Calculations on 15R-SiC (R3m) with GFN1-xTB (tight binding) yield a unit cell volume (hexagonal axes, Z = 15) of 338.7 Å³.

With r2SCAN+rVV10, we obtain for Ba3ZnON2 (P4/mmm) a volume of the unit cell (7 atoms) of 152.7 Å³.

With PET-OMAD-S (machine-learned potential), we obtain for Pt4Pd4Zn (I4/mmm) a unit-cell volume of 262.7 Å³ and a number of atoms in the cell of 18.

Calculations on hexagonal ordered GaTe₀.₅Se₀.₅ (P6̄m2) with PET-OMat-S+D3(BJ) (machine-learned potential) yield a volume of the unit cell (8 atoms) of 217.4 Å³.

With r²SCAN, we obtain for trigonal Al15 C8 W1 (P3m1) a volume of the unit cell of 314.9 Å³ and a number of formula units Z of 1.

Calculations on orthorhombic La1 Ni1 Si1 Sn1 (Cmcm) with GGA-PBEsol yield a unit-cell volume (Z = 4) of 322.7 Å³.

Calculations on hexagonal In1 Mg7 (P6̄m2) with BEEF-vdW yield a unit cell volume (8 atoms) of 184.5 Å³ and a volume per atom of 23.06 Å³.

Calculations on monoclinic Al1 In3 Sb4 (Pm) with r²SCAN yield a unit-cell volume of 269.2 Å³ and a number of formula units Z of 1.

With HSE, we obtain for rhombohedral Al2 Se6 Zn3 (R3) a conventional cell volume (hexagonal axes, Z = 3) of 801.6 Å³.

Calculations on tetragonal Ni1 Sn1 Zr4 (I422) with MACE-MPA-0 (machine-learned potential) yield a cell volume of 250.3 Å³ and a number of atoms in the cell of 12.

Calculations on B11 TiAu (P4/nmm) with r2SCAN0 yield a unit cell volume (4 atoms) of 66.20 Å³.

Calculations on PbGeSO6 (P312) with GGA-PBEsol yield a unit cell volume (Z = 1) of 107.8 Å³.

Calculations on A15 Nb₃Au with RPBE yield a unit cell volume of 146.1 Å³, a number of atoms in the cell of 8 and a volume per atom of 18.26 Å³.

Calculations on tetragonal Cu1 P1 Sn1 (P4/nmm) with r2SCAN+rVV10 yield a volume of the conventional unit cell (6 atoms) of 110.8 Å³.

Calculations on monoclinic As1 H7 Si7 (Pm) with r2SCAN+rVV10 yield a unit cell volume (15 atoms) of 251.8 Å³ and a volume per atom of 16.79 Å³.

Calculations on Rb4K4Pt (I4/m) with r²SCAN yield a unit-cell volume of 1228 Å³ and a number of atoms in the cell of 18.

With r²SCAN, we obtain for orthorhombic Mo1 N2 Na1 (Pbca) a unit-cell volume of 951.0 Å³, a number of atoms in the cell of 64 and a volume per atom of 14.86 Å³.

Calculations on Sc2Zr2Zn (I4/mmm) with r²SCAN yield a unit cell volume of 216.0 Å³ and a number of atoms in the cell of 10.

Calculations on cubic Li3 Nb1 O4 (I4̄3m) with SevenNet-0 (machine-learned potential) yield a unit cell volume (64 atoms) of 620.7 Å³.

Calculations on Mg2ZrCu (I4/mmm) with r2SCAN-L yield a unit cell volume (Z = 4) of 303.5 Å³.

Calculations on cubic Ga1 S1 (F4̄3m) with PBE+D3(BJ) yield a volume of the conventional unit cell (Z = 4) of 197.9 Å³.

Calculations on orthorhombic ordered AlTa₀.₅Nb₀.₅O₄ (Imm2) with MACE-MPA-0 (machine-learned potential) yield a conventional cell volume (24 atoms) of 256.2 Å³.

Calculations on monoclinic Cl1 Ni2 P1 Sb2 (P2₁) with PET-OMat-S (machine-learned potential) yield a volume of the unit cell of 219.5 Å³ and a number of atoms in the cell of 12.

Calculations on monoclinic Ba4 Ni3 O9 (C2) with r2SCAN+U yield a unit cell volume of 457.0 Å³, a number of formula units Z of 2 and a volume per atom of 14.28 Å³.

Calculations on orthorhombic Nb2 O8 W1 (Cmmm) with GGA-PBE yield a cell volume of 266.3 Å³ and a number of formula units Z of 2.

Calculations on Bi2Si3S9 (P63/m) with HSE06+D3 yield a unit cell volume of 732.0 Å³, a number of atoms in the cell of 28 and a volume per atom of 26.14 Å³.

Calculations on tetragonal C1 N1 Nb1 W1 (I4̄m2) with PET-OMat-S (machine-learned potential) yield a volume of the unit cell (Z = 4) of 172.6 Å³ and a volume per atom of 10.79 Å³.

Calculations on tetragonal P2 Pd2 Sr1 (I4/mmm) with r²SCAN yield a unit cell volume (10 atoms) of 176.5 Å³.

Calculations on tetragonal Cr1 N1 (I4/mmm) with GGA-PBE yield a unit-cell volume of 35.38 Å³ and a number of atoms in the cell of 4.

With SCAN+rVV10, we obtain for rhombohedral P1 Se1 Y1 Zr1 (R3m) a unit cell volume (hexagonal axes) of 255.5 Å³ and a number of formula units Z of 3.

Calculations on trigonal Ba1 Bi2 Mg2 (P3̄m1) with r2SCAN+rVV10 yield a volume of the conventional unit cell of 168.9 Å³, a number of atoms in the cell of 5 and a volume per atom of 33.79 Å³.

Calculations on tetragonal Pd3 Zn1 (I4/mmm) with GGA-PBEsol yield a unit-cell volume (8 atoms) of 113.9 Å³ and a volume per atom of 14.23 Å³.